DFT results

In2Al2PAs3 (R3m) (+3.38% shear strain between [1-100] and [11-20]) was studied in HISS, where its lowest q = 0 optical phonon frequency ν_opt (minus sign if imaginary) equals 48.62 cm-1.
orthorhombic Rb4I3BrF4 (Amm2) (+1.5% [001] uniaxial strain) was studied in r2SCAN+D3(BJ)-ATM, where its lowest q = 0 optical phonon frequency ν_opt (minus sign if imaginary) equals 24.88 cm-1, its ε∞ (isotropic average) equals 2.837 and its static refractive index n(0) averaged over directions equals 1.685.